Q: What does a photodiode's simulation (drift-diffusion, with HSE06's gap and AMSET on r2SCAN's bands) give for β-GaSe (P63/mmc, No. 194)?
A: The photodiode cut-off frequency is 30.79 GHz, the efficiency-bandwidth product is 17.10 GHz and the saturation photocurrent density is 6378.6 A/cm².